RPBE run on orthorhombic calcium silicon nitride finished: volume of the conventional unit cell (64 atoms) = 809.6 Å³, volume per atom = 12.65 Å³
PBE run on OsSe2 (Pnnm) finished: volume of the unit cell = 117.7 Å³, number of formula units Z = 2
PET-OMAD-S (machine-learned potential) run on As (Pm-3m) finished: unit cell volume (1 atom) = 19.55 Å³
r2SCAN run on PtAlO4 (platinum aluminum oxide) (#47) finished: volume of the unit cell (12 atoms) = 120.7 Å³